First-principles data

[r2SCAN, harmonic, at constant volume] β-Ga2O3: harmonic heat capacity at 298 K by r2SCAN = 91.0 J/(mol K) [lab value: heat capacity = 22 cal/(mol K) (β, 298 K)]
[r2SCAN+rVV10, harmonic, at constant volume] Ba4MnRh4Cu [#10]: harmonic heat capacity at 298 K by r2SCAN = 242 J/(mol K)
[r2SCAN, harmonic, at constant volume] La2Be2O5 [#15]: harmonic heat capacity at 298 K by r2SCAN = 160.2 J/(mol K)
[r2SCAN+rVV10, harmonic, at constant volume] Sr(OH)Cl [#186]: harmonic heat capacity at 298 K by r2SCAN = 77.2 J/(mol K)
[r2SCAN, harmonic, at constant volume] ZnInGaO4 [#160]: harmonic heat capacity at 298 K by r2SCAN = 135.8 J/(mol K)
[r2SCAN, harmonic, at constant volume] ZrN [P63/mmc]: harmonic heat capacity at 298 K by r2SCAN = 38.4 J/(mol K) [lab value: ZrN (Fm-3m): heat capacity = 40.27 J/(mol K) (298 K)]
[r2SCAN, harmonic, at constant volume] In5As3Se3 [#157]: harmonic heat capacity at 298 K by r2SCAN = 263 J/(mol K)
[r2SCAN+rVV10, harmonic, at constant volume] ScRuNOF6 [Aea2]: harmonic heat capacity at 298 K by r2SCAN = 193 J/(mol K)
[r2SCAN, harmonic, at constant volume] CsYSc4Zr2N8 [#166]: harmonic heat capacity at 298 K by r2SCAN = 314 J/(mol K)
[r2SCAN, harmonic, at constant volume] PbTi2O5 [#59]: harmonic heat capacity at 298 K by r2SCAN = 153.6 J/(mol K)
[r2SCAN, harmonic, at constant volume] orthorhombic perovskite NaTaO3 [#62], element: Na: harmonic heat capacity at 298 K by r2SCAN = 99.5 J/(mol K)
[r2SCAN, harmonic, at constant volume] Ir3Ge7 [#229]: harmonic heat capacity at 298 K by r2SCAN = 235 J/(mol K)